Simulation summary

A C atom occupying a P lattice site in Cu<sub>4</sub>SiP<sub>8</sub> (I4<sub>1</sub>/a) (site 16f at 0.15 0.48 0.1) was studied in r2SCAN with HSE06 band edges, where its number of unpaired electrons in the 0 charge state equals 1 and its number of unpaired electrons in the -1 charge state equals 0.00.
A Br atom occupying a Se lattice site in Zn<sub>7</sub>CdS<sub>7</sub>Se (P3m1) (1 in 4) was studied in HSE06 (remark: doubtful), where its calculated maximum gap around the Fermi energy equals 1.250 eV, its net spin magnetic moment per cell equals 0.500 μB and its maximum atom-resolved spin moment equals 0.037 μB.
Within r2SCAN, BaCuO<sub>4</sub> (P-1) (at 300 K) is found to have a median phonon MFP for thermal transport of 22 nm, a thermal-conductivity-weighted median phonon group velocity of 2.2 km/s and a κ-weighted median phonon relaxation time of 8.9 ps.
P-type transport in CsBrO<sub>3</sub> (R3m) was studied in r2SCAN + SOC, where its 900 K Seebeck coefficient when doped to 1e+18 carriers per cubic centimeter equals 819 μV/K, its 900 K Seebeck coefficient when doped to 1e+19 carriers per cubic centimeter equals 621 μV/K, its 900 K Seebeck coefficient when doped to 1e+20 carriers per cubic centimeter equals 424 μV/K and its 900 K Seebeck coefficient when doped to 1e+21 carriers per cubic centimeter equals 234 μV/K.